Computed values

crystal	symmetry	case	theory	remark	result
AsINi2	No. 160	at p = 0.5 GPa	rev-vdW-DF2	-	calculated bandgap energy 0.0 eV
NbSe8Zr3	No. 166	-	r2SCAN+rVV10	-	shortest Nb–Se distance 2.63 Å; shortest Zr–Se distance 2.68 Å
GaO3Sc	No. 185	-	DFT (r2SCAN)	-	11 component of the elastic stiffness tensor in Voigt notation 295 GPa; 12 component of the elastic stiffness tensor in Voigt notation 150 GPa; 13 component of the elastic stiffness tensor in Voigt notation 142 GPa; 33 component of the elastic stiffness tensor in Voigt notation 325 GPa; 44 component of the elastic stiffness tensor in Voigt notation 119 GPa
CoAgInSe3	Cm	-	PBEsol+SOC	not the ground state	magnetization M 0.5 μB per atom
Cu2VO3(AsO4)	Cm	-	r2SCAN and HSE06	-	clamped-ion dielectric permittivity ε(∞) 3.83; phonon contribution to the static permittivity 8.06; optical refractive index 1.96; optical birefringence 0.185; reflectivity below the band gap 0.105; electronic polarizability αe 16.1 Å³ per formula unit
AgBr6Na2Tl	No. 146	-	r2SCAN+rVV10 shifted to the HSE06 gap	-	calculated absorption onset relative to the band gap 0.22 eV; energy at which direct absorption first reaches 10 per micrometre 2.03 eV; direct absorption coefficient at 589 nm 16 per μm; ideal PCE at 0.5 μm absorber thickness (direct transitions only) 26.9 %
BrCaCl5MgTl2	No. 1	at p = 3 GPa	DFT (PBEsol)	-	calculated bandgap energy 3.5 eV
CGe3Sn8	No. 156	-3% equibiaxial strain in (0001)	DFT (PBEsol)	-	N(E) within ~0.4 eV of EF 0.218 states/eV per atom; strain energy per atom 16.81 meV per atom; mean in-plane stress (negative in compression) -3.074 GPa
CrS6V2	No. 13	calculated at 600 K	r2SCAN+rVV10	-	median mean free path of heat carriers 26 nm; median vg of heat-carrying phonons 2.9 km s⁻¹; median lifetime of heat-carrying phonons 7.9 ps
Y5AuTe4	I4/m	-	r2SCAN+rVV10	-	11 component of the elastic stiffness tensor in Voigt notation 124 GPa; 12 component of the elastic stiffness tensor in Voigt notation 33.9 GPa; 13 component of the elastic stiffness tensor in Voigt notation 19.5 GPa; 33 component of the elastic stiffness tensor in Voigt notation 168 GPa; 44 component of the elastic stiffness tensor in Voigt notation 23.7 GPa; 66 component of the elastic stiffness tensor in Voigt notation 35.3 GPa
ordered CuHgGaTe0.5S2.5	No. 1	keeping the Cu2Hg2In2TeS5 lattice	DFT (PBEsol)	-	lowest ω_opt(Γ) (< 0 if imaginary) 32.45 cm-1
Br2ISc	No. 12	-	r2SCAN+rVV10 shifted to the HSE06 gap	-	zero-frequency electronic refractive index 2.07; clamped-ion dielectric permittivity ε(∞) 4.29; refractive index n (λ = 589 nm) 2.17; long-wavelength Δn 0.099; birefringence at a wavelength of 589 nm 0.132; νd 14